Computed values

r2SCAN run on V4ZnAlC2 (P-6m2), on the lattice of V4AuAlC2 finished: resistivity from phonons at 300 K (in the basal plane) = 42.02 μΩ cm, resistivity from phonons at 300 K (along c) = 99.14 μΩ cm, electrons' mean free path at 300 K = 3.764 nm
r2SCAN run on YRuPO (P4/nmm) finished: resistivity from phonons at 300 K (in the basal plane) = 32.24 μΩ cm, resistivity from phonons at 300 K (along c) = 1494 μΩ cm, electron-phonon coupling constant λ = 0.406, electrons' mean free path at 300 K = 6.059 nm
PBEsol run on TaPdSi (P-62m) (remark: doubtful) finished: resistivity from phonons at 300 K (in the basal plane) = 235.6 μΩ cm, resistivity from phonons at 300 K (along c) = 149.4 μΩ cm, electron-phonon coupling constant λ = 1.506, electrons' mean free path at 300 K = 1.113 nm
PBEsol run on Sc4La (I4/m) (remark: doubtful) finished: resistivity from phonons at 300 K (in the basal plane) = 149.4 μΩ cm, resistivity from phonons at 300 K (along c) = 115.8 μΩ cm, electron-phonon coupling constant λ = 0.920, electrons' mean free path at 300 K = 1.202 nm
r2SCAN run on ScZrInGa (P4mm) finished: resistivity from phonons at 300 K (in the basal plane) = 32.11 μΩ cm, resistivity from phonons at 300 K (along c) = 84.94 μΩ cm, electron-phonon coupling constant λ = 0.491, electrons' mean free path at 300 K = 4.589 nm
PBEsol run on BaZn2GaGe (I-4m2), using the BaAu2GaGe cell parameters finished: resistivity from phonons at 300 K (in the basal plane) = 37.38 μΩ cm, resistivity from phonons at 300 K (along c) = 44.66 μΩ cm, electron-phonon coupling constant λ = 0.616, electrons' mean free path at 300 K = 4.761 nm
r2SCAN run on Co2PdSi2 (P4/mbm) finished: resistivity from phonons at 300 K (in the basal plane) = 22.72 μΩ cm, resistivity from phonons at 300 K (along c) = 12.09 μΩ cm, electron-phonon coupling constant λ = 0.276, electrons' mean free path at 300 K = 7.627 nm
r2SCAN run on MgTi2Rh3 (P4/mmm) finished: resistivity from phonons at 300 K (in the basal plane) = 40.20 μΩ cm, resistivity from phonons at 300 K (along c) = 141.8 μΩ cm, electron-phonon coupling constant λ = 0.764, electrons' mean free path at 300 K = 5.674 nm
r2SCAN run on SrZnPdGe2 (I-4m2), using the SrMgPdGe2 cell parameters finished: resistivity from phonons at 300 K (in the basal plane) = 28.31 μΩ cm, resistivity from phonons at 300 K (along c) = 26.08 μΩ cm, electron-phonon coupling constant λ = 0.510, electrons' mean free path at 300 K = 6.287 nm
r2SCAN run on Mo2IrRh (P4/mmm) finished: resistivity from phonons at 300 K (in the basal plane) = 7.444 μΩ cm, resistivity from phonons at 300 K (along c) = 7.073 μΩ cm, electron-phonon coupling constant λ = 0.374, electrons' mean free path at 300 K = 12.51 nm
PBEsol run on Ni3Sb (P63/mmc) finished: resistivity from phonons at 300 K (in the basal plane) = 24.57 μΩ cm, resistivity from phonons at 300 K (along c) = 10.27 μΩ cm, electron-phonon coupling constant λ = 0.236, electrons' mean free path at 300 K = 6.430 nm
r2SCAN run on Hf2RuRh (P4/mmm) finished: resistivity from phonons at 300 K (in the basal plane) = 20.93 μΩ cm, resistivity from phonons at 300 K (along c) = 19.39 μΩ cm, electron-phonon coupling constant λ = 0.480, electrons' mean free path at 300 K = 6.346 nm
r2SCAN run on ScPt2Ag (I4/mmm) finished: resistivity from phonons at 300 K (in the basal plane) = 8.845 μΩ cm, resistivity from phonons at 300 K (along c) = 6.856 μΩ cm, electron-phonon coupling constant λ = 0.170, electrons' mean free path at 300 K = 18.67 nm
PBEsol run on Sc3HfAl2C2 (P3m1) (remark: doubtful) finished: resistivity from phonons at 300 K (in the basal plane) = 79.42 μΩ cm, resistivity from phonons at 300 K (along c) = 2718 μΩ cm, electron-phonon coupling constant λ = 1.265, electrons' mean free path at 300 K = 1.551 nm
PBEsol run on L10 PtPd (P4/mmm) finished: resistivity from phonons at 300 K (in the basal plane) = 7.737 μΩ cm, resistivity from phonons at 300 K (along c) = 8.083 μΩ cm, electron-phonon coupling constant λ = 0.399, electrons' mean free path at 300 K = 7.034 nm
r2SCAN run on Hf2AlB6 (P6/mmm) finished: resistivity from phonons at 300 K (in the basal plane) = 8.244 μΩ cm, resistivity from phonons at 300 K (along c) = 9.382 μΩ cm, electron-phonon coupling constant λ = 0.302, electrons' mean free path at 300 K = 18.05 nm